DFT results

Q: What does PBE give for rhombohedral Sb in R-3m?
A: The conventional cell volume (hexagonal axes, 6 atoms) is 190.6 Å³.

Q: What does PBEsol give for ditungsten nitride in #162?
A: The unit cell volume (9 atoms) is 109.1 Å³.

Task: estimate the GFN1-xTB (tight binding) result for the gallium aluminum phosphide Ga2AlP3 in #119.
Answer: unit cell volume 265.2 Å³, number of atoms in the cell 12 and volume per atom 22.10 Å³

Q: What does PET-OMAD-S (machine-learned potential) give for HfNb3CN2 in #44?
A: The unit-cell volume (Z = 2) is 171.2 Å³ and the volume per atom is 12.23 Å³.

Task: estimate the PBEsol result for the Zn-Al compound Zn4Al in #164.
Answer: volume of the unit cell (Z = 1) 72.45 Å³

Q: What does r2SCAN give for BaSrCa2P2O in I4mm?
A: The cell volume V (Z = 2) is 346.7 Å³.

Q: What does r2SCAN give for NaAgHgO2 in I4mm?
A: The unit cell volume (10 atoms) is 155.9 Å³ and the volume per atom is 15.59 Å³.

Q: What does r2SCAN give for VCr3Ru4Pt3Be3 in #25?
A: The cell volume is 346.4 Å³ and the number of formula units Z is 2.